DFT results

1. Cr2MoN4V (P-6m2): MACE-MPA-0 (machine-learned potential) volume of the conventional unit cell (Z = 1) 71.59 Å³
2. InNi2Zr2 (P4/mbm): PBEsol volume of the conventional unit cell 167.3 Å³, number of formula units Z 2